Compound	Symmetry	Theory	Cell volume per atom [Å3/atom]
Hf$_{3}$P$_{4}$	I$\bar{4}$3d	DFT-r2SCAN	17.1
SrAg$_{10}$Zn$_{2}$	Fmmm	DFT-r2SCAN	18.6